Computed values

crystal, symmetry, method, result, experiment
SrZrTeO6, P312, r²SCAN, energy above hull 25 meV/atom; cohesive energy 5.51 eV/atom; density 4.99 g/cm³; formation energy with spin-orbit coupling -2.523 eV/atom, -
Cs₅AuI₄, "I4/m, no. 87", r2SCAN+rVV10, energy above hull 61 meV/atom; cohesive energy 2.80 eV/atom; density 4.18 g/cm³; formation energy with spin-orbit coupling -1.422 eV/atom, -
C5H9Br3O2, P21/m, r2SCAN+rVV10, energy above hull 257 meV/atom; cohesive energy 3.91 eV/atom; density 2.59 g/cm³, -
Na₃Rh₃SnO₈, "R3̄m, no. 166", r²SCAN, energy above hull 41 meV/atom; cohesive energy 4.45 eV/atom; density 5.85 g/cm³; formation energy with spin-orbit coupling -1.414 eV/atom, -
cesium tetrahydroborate, "P4₂/nmc, no. 137", r²SCAN, energy above hull 0.0 meV/atom; cohesive energy 3.16 eV/atom; density 2.49 g/cm³, "CsBH4 (cubic, Fm-3m): density = 2.404 g/cm³"
ZnHPO₄·H₂O, "P1̄, no. 2", r2SCAN+rVV10, energy above hull 0.0 meV/atom; cohesive energy 4.37 eV/atom; density 3.18 g/cm³, -